Calculated properties

NiₓZn₁₋ₓWO₄ (x = 0.875) in P2/c, randomly substituted solid solution | r2SCAN+U | mixing energy 0.2 meV per atom | symmetric Margules parameter W 0.013 eV per shared site | total spin moment per atom 0.00 μB per atom | mass per unit volume 7.92 g/cm3 | volume in excess of the Vegard's law prediction -0.1 %
GaₓRu₁₋ₓAs (x = 0.733) in F-43m, randomly substituted solid solution | r2SCAN | mixing energy 100.0 meV per atom | symmetric Margules parameter W 1.023 eV per shared site | mass per unit volume 5.73 g/cm3 | volume in excess of the Vegard's law prediction 0.9 %
Hg0.867Ti0.133Se in F-43m, random alloy | r2SCAN+rVV10 | mixing energy -9.2 meV per atom | symmetric Margules parameter W -0.158 eV per shared site | total spin moment per atom 0.11 μB per atom | mass per unit volume 7.49 g/cm3 | volume in excess of the Vegard's law prediction 0.8 %
Al3.733Sb0.267C3 in R-3m, random alloy | r2SCAN | mixing energy 64.2 meV per atom | symmetric Margules parameter W 1.806 eV per shared site | mass per unit volume 3.37 g/cm3 | volume in excess of the Vegard's law prediction -0.3 %
GdTiₓMn₁₋ₓO₃ (x = 0.5) in Pnma, randomly substituted solid solution | r2SCAN+U | mixing energy -61.6 meV per atom | symmetric Margules parameter W -1.232 eV per shared site | total spin moment per atom 0.90 μB per atom | mass per unit volume 7.07 g/cm3 | volume in excess of the Vegard's law prediction 2.4 %
Y₁.₅In₄.₅WO₁₂ in R-3, randomly substituted solid solution | r2SCAN | mixing energy 9.3 meV per atom | symmetric Margules parameter W 0.157 eV per shared site | mass per unit volume 7.08 g/cm3 | volume in excess of the Vegard's law prediction 0.4 %
Zr₄.₃₃₃Nb₁.₆₆₇Ni₁₆Ge₇ in Fm-3m, randomly substituted solid solution | r2SCAN | mixing energy -1.1 meV per atom | symmetric Margules parameter W -0.027 eV per shared site | mass per unit volume 8.71 g/cm3 | volume in excess of the Vegard's law prediction 0.0 %
CaₓTm₁₋ₓNi₂Ge₂ (x = 0.75) in I4/mmm, randomly substituted solid solution | r2SCAN | mixing energy 3.0 meV per atom | symmetric Margules parameter W 0.081 eV per shared site | mass per unit volume 6.90 g/cm3 | volume in excess of the Vegard's law prediction -0.1 %
Sc2S1.9Se1.1 in Fddd, random alloy | r2SCAN | mixing energy 6.4 meV per atom | symmetric Margules parameter W 0.046 eV per shared site | mass per unit volume 3.53 g/cm3 | volume in excess of the Vegard's law prediction 0.0 %
PdₓIr₁₋ₓF₄ (x = 0.25) in Fdd2, randomly substituted solid solution | r2SCAN | mixing energy -9.5 meV per atom | symmetric Margules parameter W -0.254 eV per shared site | total spin moment per atom 0.15 μB per atom | mass per unit volume 6.42 g/cm3 | volume in excess of the Vegard's law prediction 0.3 %